PBEsol gives ZrTiMoO6 [No. 8] a unit-cell volume (Z = 2) of 188.4 Å³. PET-OMAD-S (machine-learned potential) gives CaF2 [No. 225] a cell volume V (12 atoms) of 159.1 Å³ and a volume per atom of 13.26 Å³. r²SCAN+U predicts that Fe2(SO4)2(OH)·H2O [No. 1] has a unit-cell volume of 177.3 Å³ and a number of atoms in the cell of 17. r2SCAN predicts that BeZn3O4 [No. 115] has a cell volume V of 83.14 Å³, a number of atoms in the cell of 8 and a volume per atom of 10.39 Å³. r²SCAN+U predicts that Pb2CrOsO6 [No. 123] has a conventional cell volume (10 atoms) of 121.6 Å³ and a volume per atom of 12.16 Å³. MACE-MPA-0 (machine-learned potential) predicts that Y3SbTe2 [No. 71] has a unit cell volume (Z = 2) of 356.2 Å³ and a volume per atom of 29.68 Å³. r2SCAN predicts that K2PaTeO6 [No. 99] has a unit-cell volume of 152.4 Å³ and a number of formula units Z of 1. GAM gives CsKSb2SSe3 [No. 1] a unit-cell volume of 323.8 Å³ and a number of formula units Z of 1. SevenNet-0 (machine-learned potential) predicts that Pd2PtNiSi4 [No. 6] has a unit cell volume of 115.7 Å³, a number of formula units Z of 1 and a volume per atom of 14.46 Å³. r2SCAN gives Hf2Nb2Fe4Ge3Si4 [I4/mmm] a unit-cell volume of 852.0 Å³, a number of formula units Z of 4 and a volume per atom of 14.20 Å³. PET-OMat-S (machine-learned potential) predicts that Mg3Sn [No. 65] has a conventional cell volume of 185.0 Å³ and a number of formula units Z of 2. r2SCAN gives Mg3ZrTi2N6 [No. 12] a volume of the conventional unit cell of 248.4 Å³ and a number of formula units Z of 2. revPBE+D3(BJ) predicts that trigonal Te [No. 152] has a conventional cell volume (3 atoms) of 95.93 Å³. r2SCAN predicts that Co3Sn2Si [No. 191] has a conventional cell volume of 92.46 Å³ and a number of formula units Z of 1. HSE06 gives Ga2S3 [No. 148] a volume of the conventional unit cell (hexagonal axes) of 561.9 Å³ and a number of atoms in the cell of 30. HSE06 gives ordered CdS0.6Se0.4 [No. 119] a unit-cell volume (20 atoms) of 536.8 Å³ and a volume per atom of 26.84 Å³. r2SCAN predicts that Cu3SeS2 [No. 164] has a unit cell volume of 212.2 Å³ and a number of formula units Z of 2. LDA predicts that WNbMo2 [No. 10] has a unit cell volume (4 atoms) of 62.09 Å³ and a volume per atom of 15.52 Å³. r2SCAN gives H4NF [P63mc] a unit-cell volume of 120.2 Å³ and a number of atoms in the cell of 12. PBEsol predicts that Ru4CuAl3 [R-3m] has a unit cell volume (hexagonal axes) of 312.3 Å³, a number of formula units Z of 3 and a volume per atom of 13.01 Å³. r²SCAN+rVV10 predicts that Tl2TiF6 [No. 164] has a unit cell volume (9 atoms) of 140.2 Å³ and a volume per atom of 15.58 Å³. r2SCAN predicts that TaAlGe [No. 43] has a volume of the conventional unit cell of 385.0 Å³ and a number of formula units Z of 8. PET-OMat-S (machine-learned potential) gives Ca2Cu [No. 62] a unit cell volume of 361.5 Å³ and a number of formula units Z of 4. LDA gives Ga [Cmce] a cell volume V of 148.2 Å³ and a number of atoms in the cell of 8. r2SCAN predicts that AgCuNi2F8 [No. 65] has a unit cell volume of 286.8 Å³ and a number of formula units Z of 2. r2SCAN gives RuCu3 [No. 47] a unit cell volume (4 atoms) of 48.54 Å³. r²SCAN+rVV10 gives YAu3O6 [No. 59] a volume of the unit cell of 277.8 Å³ and a number of atoms in the cell of 20. mBEEF predicts that NbIrGa5 [P4/mmm] has a cell volume of 112.2 Å³ and a number of formula units Z of 1. MACE-MPA-0 (machine-learned potential) gives ordered In0.2Ga0.8As [No. 8] a unit cell volume of 496.9 Å³ and a number of atoms in the cell of 20. r2SCAN predicts that WSb2O6 [No. 2] has a unit-cell volume (36 atoms) of 513.4 Å³. MACE-MPA-0 (machine-learned potential) gives BaLa2HfO6 [No. 14] a unit cell volume (20 atoms) of 336.8 Å³ and a volume per atom of 16.84 Å³. LDA gives MoAsBr [No. 160] a unit cell volume (hexagonal axes) of 173.2 Å³ and a number of atoms in the cell of 9.